Computed values

Compound, Symmetry, Method, Magnetic moment [μB per formula unit]
hexagonal As₂Ba₂OZn₂, "P6̄m2, No. 187", DFT (r2SCAN), 0.00